First-principles data

compound	symmetry	system	method	calculated bandgap [eV]
tetragonal YMn₂SnSi	I4mm, No. 107	uniaxial strain ε = +2% along [110]	DFT (r2SCAN)	0.00